PBEsol predicts that Co2NF (P-4m2) has a conventional cell volume (4 atoms) of 39.97 Å³. PBE predicts that wurtzite GaN (P63mc) has a conventional cell volume (4 atoms) of 48.63 Å³. r2SCAN gives Sr2BiAlO6 (C2/m) a volume of the unit cell (20 atoms) of 250.6 Å³. r2SCAN predicts that CsKBiO3 (C2/c) has a volume of the conventional unit cell of 526.1 Å³ and a number of atoms in the cell of 24. PBEsol predicts that ScZrNO2 (Imma) has a conventional cell volume (Z = 4) of 244.6 Å³. r²SCAN+rVV10 predicts that Tl3ErBi2S6 (C2/m) has a cell volume (Z = 2) of 630.2 Å³. CHGNet 0.3.0+D3(BJ) (machine-learned potential) predicts that SiO2 (C2) has a cell volume (24 atoms) of 409.8 Å³. r2SCAN gives Ti2CN (P4/nmm) a cell volume V (16 atoms) of 156.6 Å³. PET-OMat-S (machine-learned potential) predicts that CsRbTlInTe2 (Pm) has a cell volume V (Z = 2) of 551.5 Å³ and a volume per atom of 45.96 Å³. r²SCAN+D3(BJ) gives HfZrSnS6 (R3) a unit-cell volume (hexagonal axes) of 619.0 Å³, a number of formula units Z of 3 and a volume per atom of 22.93 Å³. r²SCAN+rVV10 gives AcRhSi (P4/nmm) a unit-cell volume (6 atoms) of 146.3 Å³. LDA gives Pb4ZnS4Se (R3m) a unit cell volume (hexagonal axes, 30 atoms) of 894.4 Å³ and a volume per atom of 29.81 Å³.